- MgCoPtIn [P4/mmm, No. 123], m/n superlattice, m = 2, n = 2: DFT-r2SCAN average volume per atom 15 Å^3/atom
- Lu$_2$SbO$_2$ [I4/mmm, No. 139]: DFT-HSE06 average volume per atom 19 Å^3/atom
- LiAgAl2Te3Se [Cm]: DFT-HSE06 average volume per atom 28 Å^3/atom
- Na$_3$AsSe$_3$ [R3c, No. 161]: DFT-r2SCAN average volume per atom 25 Å^3/atom